r2SCANh gives CsCl-type CsI (Pm-3m) a Debye temp. of 116 K. In experiments on it, the Debye temperature is 124 K (single crystal). DFT (r2SCAN) predicts that Ag3AlF8 (P1) has a Debye temp. of 219 K and a theoretical minimum κL of 0.60 W m-1 K-1.